{"formula": "Cu3NbSeS3", "sg": "R3m", "case": "holes", "xc": "r2SCAN + SOC", "(PF/τ)_max (300 K, abs(S) ≥ 100 μV/K) [×10¹⁰ W/(m K² s)]": 14}